First-principles data

Q: What does r²SCAN+SOC give for Ca3AsBr3 (Pm-3m)?
A: The S (undoped, 900 K) is -185 μV/K.

Q: What does r²SCAN+SOC give for CuAlGeSe4 (I-4) (remark: The undoped crystal's own electrons and holes change the coefficient by 10 μV/K or more up to 10¹⁸ per cm³ at 900 K, and the second set's often at heavier doping and lower temperature too. Those values hang on the gap, and on giving electrons and holes the same relaxation time. r2SCAN usually makes a gap too narrow. HSE06 gives these bands a gap of 1.95 eV)?
A: The intrinsic a-axis thermopower at 600 K is -469 μV/K, the intrinsic a-axis thermopower at 900 K is -330 μV/K, the intrinsic Scc(600 K) is -672 μV/K and the intrinsic Scc(900 K) is -428 μV/K.

Task: estimate the r²SCAN+SOC result for beta-MoGe2 (I4/mmm) (remark: The undoped crystal's own electrons and holes change the coefficient by 10 μV/K or more up to 10²⁰ per cm³ at 300 K, up to 10²¹ at 600 K and up to 10²¹ at 900 K, and the second set's often at heavier doping and lower temperature too. Those values, of which some even have their sign reversed, hang on the overlap, and on giving electrons and holes the same relaxation time. HSE06 gives these bands no gap).
Answer: S (undoped, 300 K) -13 μV/K, S (undoped, 600 K) -26 μV/K and S (undoped, 900 K) -32 μV/K

Task: estimate the HSE06+SOC result for Hf2ZrNiPd3As4 (Pm).
Answer: intrinsic Seebeck coefficient along the least conductive principal axis at 300 K -18 μV/K, intrinsic Seebeck coefficient along the least conductive principal axis at 600 K -28 μV/K and intrinsic Seebeck coefficient along the least conductive principal axis at 900 K -37 μV/K

Q: What does r²SCAN+SOC give for SrB2C2 (I4/mcm) (remark: The undoped crystal's own electrons and holes change the coefficient by 10 μV/K or more up to 10¹⁸ per cm³ at 600 K and up to 10¹⁹ at 900 K, and the second set's often at heavier doping and lower temperature too. Those values hang on the gap, and on giving electrons and holes the same relaxation time. r2SCAN usually makes a gap too narrow. HSE06 gives these bands a gap of 0.85 eV)?
A: The intrinsic a-axis thermopower at 300 K is 254 μV/K, the intrinsic a-axis thermopower at 600 K is 135 μV/K, the intrinsic a-axis thermopower at 900 K is 81 μV/K, the intrinsic Scc(300 K) is 176 μV/K, the intrinsic Scc(600 K) is -26 μV/K and the intrinsic Scc(900 K) is -97 μV/K.

Q: What does r²SCAN+SOC give for OsTe2 (Pnnm) (remark: The undoped crystal's own electrons and holes change the coefficient by 10 μV/K or more up to 10¹⁹ per cm³ at 900 K, and the second set's often at heavier doping and lower temperature too. Those values hang on the gap, and on giving electrons and holes the same relaxation time. r2SCAN usually makes a gap too narrow. HSE06 gives these bands a gap of 1.07 eV)?
A: The S (undoped, 600 K) is -98 μV/K and the S (undoped, 900 K) is -93 μV/K.

Q: What does r²SCAN+SOC give for ZnSrPF (P4/nmm) (remark: The undoped crystal's own electrons and holes change the coefficient by 10 μV/K or more up to 10¹⁸ per cm³ at 900 K, and the second set's often at heavier doping and lower temperature too. Those values hang on the gap, and on giving electrons and holes the same relaxation time. r2SCAN usually makes a gap too narrow. HSE06 gives these bands a gap of 1.69 eV)?
A: The intrinsic a-axis thermopower at 600 K is -326 μV/K, the intrinsic a-axis thermopower at 900 K is -187 μV/K, the intrinsic Scc(600 K) is -979 μV/K and the intrinsic Scc(900 K) is -655 μV/K.

Q: What does HSE06+SOC give for InSiP3 (Pnma)?
A: The S (undoped, 300 K) is -151 μV/K, the S (undoped, 600 K) is -72 μV/K and the S (undoped, 900 K) is -39 μV/K.

Task: estimate the HSE06+SOC result for marcasite-type FeP2 (Pnnm).
Answer: S (undoped, 900 K) 155 μV/K

Task: estimate the HSE06+SOC result for InCuTeS (I212121).
Answer: intrinsic a-axis thermopower at 600 K -281 μV/K, intrinsic a-axis thermopower at 900 K -209 μV/K, intrinsic Seebeck coefficient along the b axis at 600 K -341 μV/K, intrinsic Seebeck coefficient along the b axis at 900 K -228 μV/K, intrinsic Scc(600 K) -431 μV/K and intrinsic Scc(900 K) -298 μV/K

Q: What does r²SCAN+SOC give for Al2Sr3P4 (C2/c)?
A: The Seebeck coefficient α (undoped, direction of maximum σ, T = 900 K) is 472 μV/K, the undoped Seebeck coefficient along the second-best conducting direction at 900 K is -296 μV/K and the intrinsic Seebeck coefficient along the least conductive principal axis at 900 K is -366 μV/K.

Task: estimate the HSE06+SOC result for BeK4As2 (R-3m).
Answer: S (undoped, 900 K) -786 μV/K